Simulation summary

Compound; Symmetry; Functional; Remark; Result
Sr-Ir-Al compound Sr2IrAl2; #12; GAM; doubtful: it relaxed to a cell whose proportions differ from the given one's by over 8%; "unit cell volume (20 atoms) 514.4 Å³; volume per atom 25.72 Å³"
BeZn3Se4; I-42m; HSE06 hybrid DFT; -; "unit cell volume 342.6 Å³; number of atoms in the cell 16; volume per atom 21.41 Å³"
Ta2Ru4CdGe; I41/amd; r²SCAN+rVV10; -; "unit-cell volume 479.0 Å³; number of atoms in the cell 32"
Sr-Al-Sn compound Sr3Al2Sn2; #71; MACE-MPA-0 (machine-learned potential); -; unit cell volume (Z = 2) 442.8 Å³
TiCu2Ga; Fm-3m; DFT (PBEsol); -; "volume of the conventional unit cell 209.6 Å³; number of atoms in the cell 16"
HfIr2In; P4/mmm; r2SCAN meta-GGA; -; "cell volume V 67.68 Å³; number of atoms in the cell 4"
Mg2STe; #31; DFT (PBEsol); -; "cell volume 218.2 Å³; number of formula units Z 2"
TiS2; P-3m1; DFT-LDA; -; "unit cell volume 52.15 Å³; number of atoms in the cell 3"
KAlF4; P4/mbm; r2SCAN meta-GGA; -; "unit cell volume 155.8 Å³; number of formula units Z 2"
Ba-Tl-Pb compound Ba2TlPb; #11; r2SCAN meta-GGA; -; unit cell volume (8 atoms) 334.8 Å³
Mg2Zn2SSe3; #25; TPSS; -; "cell volume V 192.6 Å³; number of formula units Z 1"
Janus SnSSe; #156; PET-MAD-S 1.6+D3(BJ) (machine-learned potential); -; "conventional cell volume 73.18 Å³; number of atoms in the cell 3"